Simulation summary

We ran r2SCAN+U on Cu3 O4 (space group P21/c) and found that its magnetic moment per formula unit is 0.00 μB.

When B2 Co1 O6 Sr2 (space group C2/m) is calculated with HSE (remark: other calculations of this phase find no net moment), the total magnetic moment is 3.00 μB per formula unit.